formula & symmetry & theory & result \\
\hline
ScTiRuRh & F$\bar{4}$3m, No. 216 & DFT (r2SCAN) & unit cell volume 246.2 Å³; number of atoms in the cell 16; volume per atom 15.39 Å³ \\
In2Ga4PSb5 & P3m1 & BEEF-vdW & cell volume V 375.0 Å³; number of atoms in the cell 12 \\
tetragonal Be$_{12}$Ti & - & DFT-PBEsol & volume of the unit cell (26 atoms) 220.4 Å³ \\
LiAgAlInS$_4$ & I$\bar{4}$, No. 82 & hybrid DFT (HSE06) & cell volume 353.7 Å³; number of atoms in the cell 16 \\
BaLaRu$_2$O$_6$ & Fm$\bar{3}$m, No. 225 & SevenNet-l3i5 (machine-learned potential) & unit-cell volume (Z = 4) 523.6 Å³ \\
HoOs2Ge2 & I4/mmm & DFT-PBEsol & unit cell volume 174.7 Å³; number of formula units Z 2 \\
aluminum orthovanadate & Cmcm, No. 63 & DFT (r2SCAN) & unit-cell volume (24 atoms) 258.4 Å³ \\
indium(III) antimonide & P4/mmm, No. 123 & DFT-PBE & volume of the conventional unit cell (Z = 1) 59.23 Å³ \\
Ce$_3$Pd$_3$Bi$_4$ & I$\bar{4}$3d, No. 220 & vdW-DF-cx & conventional cell volume (40 atoms) 974.0 Å³; volume per atom 24.35 Å³ \\
MoSi2-type AlAu2 & I4/mmm & DFT-PBE & unit cell volume (6 atoms) 101.5 Å³ \\
HfTa$_2$V$_6$ & I4$_1$/amd, No. 141 & DFT-PBE & volume of the conventional unit cell (36 atoms) 557.3 Å³ \\
platinum(IV) sulfide & P$\bar{3}$m1, No. 164 & GFN1-xTB (tight binding) & volume of the conventional unit cell 48.41 Å³; number of formula units Z 1 \\
VCo$_2$Sn & Fm$\bar{3}$m, No. 225 & DFT-PBE & unit-cell volume 218.0 Å³; number of atoms in the cell 16 \\
Ag7In3 & C2 & revTPSS & unit cell volume 361.2 Å³; number of formula units Z 2 \\
Au$_2$GaBS$_4$ & I$\bar{4}$, No. 82 & PET-OMat-S (machine-learned potential) & unit-cell volume 302.7 Å³; number of atoms in the cell 16 \\
ordered Sn$_{0.25}$Ge$_{0.25}$Si$_{0.5}$O$_2$ & C2, No. 5 & PBE+D3(BJ) & cell volume 335.6 Å³; number of atoms in the cell 24 \\